Calculations on BaZrO3(100) with a Ti4O5(001) overlayer with r²SCAN+rVV10 (remark: this method failed a lab check: work of separation) yield an ideal work of separation (W_sep) of 2.71 J m-2.
With r²SCAN+rVV10, we obtain for C5H6OS2 (P21/c) an elastic tensor component C46 of 4.4 GPa.
With r²SCAN+rVV10, we obtain for VTi2Te4 (C2/m) a d(log moment)/d(log volume) of 0.90 and a bulk modulus of 56.7 GPa.
With HSE06, we obtain for the Te-Zn pair (Te_As–Zn_Ga) in CuAu-I ordered GaInAs2 (P-4m2) (ordered arrangement of the alloy atoms) a pair binding energy for Fermi energy at the valence band edge (positive = bound) of 0.44 eV, a pair binding energy for Fermi energy at mid-gap (positive = bound) of 0.44 eV, a pair binding energy for Fermi energy at the conduction band edge (positive = bound) of 0.44 eV and a pair binding energy for neutral defects (positive = bound) of 1.06 eV.
Calculations on Au(111) with a FeSn(10-10) overlayer, lattice match 2 with r²SCAN+rVV10 yield an ideal work of separation (W_sep) of 2.09 J m-2, a shortest film–substrate distance of 2.74 Å and a ΔΦ (film relative to the substrate) of -0.804 eV.
With r2SCAN, we obtain for Ni2CaSi2 (P4/nmm) an ωp of 5.11 eV, an rms Fermi velocity ⟨v_F²⟩^(1/2) of 5.56 ×10⁵ m/s, a ρ0λ product of 10.8 ×10⁻¹⁶ Ω m², a minimum plasma energy ħω_p of 3.71 eV, an ωp,max of 5.68 eV and a ρ × λ (best axis) of 8.35 ×10⁻¹⁶ Ω m².
Calculations on p-type conduction in Cu2Te2Se5 (C2/m) with r²SCAN + SOC (remark: The undoped crystal's own electrons and holes change the coefficient by 10 μV/K or more up to 10²¹ per cm³ at 300 K, up to 10²¹ at 600 K and up to 10²¹ at 900 K, and the second set's often at heavier doping and lower temperature too. Those values hang on the overlap, and on giving electrons and holes the same relaxation time. r2SCAN can close a real gap) yield a (PF/τ)_max (300 K) of 6.6 ×10¹⁰ W/(m K² s), a (PF/τ)_max (600 K) of 10 ×10¹⁰ W/(m K² s) and a (PF/τ)_max (900 K) of 10 ×10¹⁰ W/(m K² s).
Calculations on Co2FeHfB (P4/mmm) with r²SCAN + SOC yield a Fe orbital moment for magnetization along the c axis of 0.044 μB, a Co orbital moment for magnetization along the c axis of -0.003 μB and a m_orb(Co) for M ∥ a of 0.006 μB.
With PBEsol, we obtain for La2MnCo3P4 (P-4m2) a wavenumber of the lowest-lying optical phonon at the Brillouin zone centre (negative if imaginary) of 108.9 1/cm.
With r2SCAN, we obtain for In4PdMg (Cmcm) a minimum Pd–In interatomic distance of 2.78 Å, a minimum Mg–Pd interatomic distance of 2.82 Å and a closest In–In contact distance of 2.89 Å.
With r²SCAN with HSE06 band edges, we obtain for Y vacancy in LaYZn2As2O2 (P4mm) a charge-state transition level (−1/0) referenced to the VBM of 0.01 eV, a charge-state transition level (−1/0) under the CBM of 1.56 eV, a charge-state transition level (−2/−1) referenced to the VBM of 0.06 eV, a charge-state transition level (−2/−1) under the CBM of 1.51 eV, a charge-state transition level (−3/−2) referenced to the VBM of 0.13 eV and a charge-state transition level (−3/−2) under the CBM of 1.44 eV.
With r2SCAN, we obtain for PrMgNi4 (F-43m) an absorption cross section per particle volume (C_abs/V) for a small sphere immersed in water, 400 to 700 nm of 19 μm²/μm³ and an absorption cross section per particle volume (C_abs/V) for a small sphere immersed in water, 700 to 1350 nm of 4.3 μm²/μm³.
Calculations on HgLiRb2Br5 (Cmc21) with r²SCAN+rVV10 yield a mean Bader basin volume V_Bader of Rb of 27.9 Å3, a mean Bader basin volume V_Bader of Li of 3.9 Å3, a mean Bader basin volume V_Bader of Hg of 21.9 Å3 and a mean Bader basin volume V_Bader of Br of 40.8 Å3.
With LDA, we obtain for Zn5MgS3Te3 (P3m1) a theoretical band-gap energy of 0.33 eV.
Calculations on Pt2FeZr5 (Pbam) with r2SCAN yield a magnetic moment per atom of 0.00 μ_B/atom.
Calculations on Rh5Y2GeB2 (P4/mbm) with r2SCAN yield a cell volume per atom of 14.1 Å³/atom.